Calculated properties

formula  space group  method  remark  result
Ag3ITe  Pmm2  r²SCAN+rVV10  -  net moment 0.00 μB/formula unit
CsF4Sc  P4/mbm  r²SCAN+rVV10  -  net magnetic moment per formula unit 0.00 μB
C4O2Zr9  P-3c1  r²SCAN  the magnetic order is undecided  total magnetic moment per formula unit 0.92 μB
antiperovskite Fe3MnN  -  WC  -  magnetic moment per formula unit 9.13 μB
FePt2W  P4/mmm  LDA (VWN)  other calculations of this phase find no net moment  net magnetic moment 3.20 μB/formula unit
BiF4  Cmce  r²SCAN+rVV10  -  total magnetic moment per formula unit 0.00 μB
CCl13Cs4Sc6  I41/amd  r²SCAN+rVV10  -  magnetic moment 1.00 μB/formula unit
Bi4Ho3Pd8  Fm-3m  r²SCAN  4f moments left out  total spin moment 0.00 μB/formula unit
NbSe5  Cmcm  rev-vdW-DF2  -  total spin moment per formula unit 0.00 μB
Sc2Si4Ta2Ti  Pnma  r²SCAN  -  total magnetic moment 0.00 μB per formula unit
BaSr2CaZn4  Pmmn  r²SCAN  -  total spin moment 0.00 μB/formula unit
Br4Cl2Li2Re  P-1  HSE06  not the ground state  magnetic moment per formula unit 3.00 μB
Au3PdSn6  P3m1  r²SCAN  -  magnetic moment 0.00 μB per formula unit
Li2Ni3O8Te  C2/m  r²SCAN+U  -  total spin moment 0.00 μB per formula unit
K2Cu2Cd(CN)6  Cm  r²SCAN  -  total spin moment per formula unit 0.00 μB
Hf4N4Zr  C2/m  r²SCAN  -  magnetic moment 0.00 μB/formula unit
Ba4SrFe3O12  Im-3m  r²SCAN+U  -  total spin moment 10.94 μB per formula unit
CdLa2O6Zr  P21/c  r²SCAN  -  net moment per formula unit 0.00 μB
Ba3ClGaS4  Pnma  r²SCAN+rVV10  -  magnetic moment 0.00 μB/formula unit
GeMgTe2  R-3m  HSE06+D3  -  net magnetic moment 0.00 μB per formula unit
RhSr  R-3m  r²SCAN  the magnetic order is undecided  magnetic moment per formula unit 0.00 μB
PdZnZr  P63/mmc  r²SCAN  -  magnetic moment per formula unit 0.00 μB
SrCd2Sb2  P-3m1  r²SCAN+rVV10  -  total magnetic moment 0.00 μB/formula unit
Hf2GeO6  C2/c  PBE0  -  net moment 0.00 μB/formula unit